Computed values

AgCuAuSn (F-43m) by DFT (LDA) => cell volume V 265.7 Å³, number of atoms in the cell 16
CrTa4C4 (I4/m, #87) by DFT-r2SCAN => cell volume V (Z = 2) 209.2 Å³